DFT results

## triclinic C9H3BrOS2 (P-1, #2)
r2SCAN+rVV10 results
electron density-of-states effective mass: 8.0 m₀
effective density of states in the conduction band at 300 K: 5.7e+20 cm⁻³
CB1–CB2 separation: 0.01 eV
mh*: 23 m₀
hole DOS effective mass: 11 m₀
NV (300 K): 9.4e+20 cm⁻³

## Cd5Te4Se (P3m1)
r2SCAN+rVV10 results
electron density-of-states effective mass: 0.13 m₀
effective density of states in the conduction band at 300 K: 1.1e+18 cm⁻³
CB1–CB2 separation: 0.47 eV
mh*: 0.94 m₀
hole DOS effective mass: 1.3 m₀
NV (300 K): 3.6e+19 cm⁻³

## orthorhombic C6H12Cl2GeSe2 (Cmc21, #36)
r2SCAN+rVV10 results
electron density-of-states effective mass: 2.3 m₀
effective density of states in the conduction band at 300 K: 8.8e+19 cm⁻³
CB1–CB2 separation: 0.11 eV
mh*: 0.56 m₀
hole DOS effective mass: 4.6 m₀
NV (300 K): 2.5e+20 cm⁻³

## Cd(VO)2(PO4)2 (Fdd2)
r2SCAN+U results
electron density-of-states effective mass: 7.5 m₀
effective density of states in the conduction band at 300 K: 5.2e+20 cm⁻³
ΔE to next CB (same spin): 0.00 eV
absolute energy difference between the majority- and minority-spin conduction band edges: 0.86 eV
mh*: 7.0 m₀
hole DOS effective mass: 7.0 m₀